DFT results

YbCdGe (P-62m), electrons by r2SCAN with spin–orbit coupling (remark: The undoped crystal's own electrons and holes change the coefficient by 10 μV/K or more up to 10²⁰ per cm³ at 300 K, up to 10²¹ at 600 K and up to 10²¹ at 900 K, and the second set's often at heavier doping and lower temperature too. Those values hang on the overlap, and on giving electrons and holes the same relaxation time. r2SCAN can close a real gap) -> (PF/τ)_max (300 K, abs(S) ≥ 100 μV/K) 51 ×10¹⁰ W/(m K² s)
beta-BiKS2, K self-interstitial by HSE06 -> (1+/0) level relative to the valence band maximum 2.14 eV, (1+/0) level's depth below the conduction band minimum 0.00 eV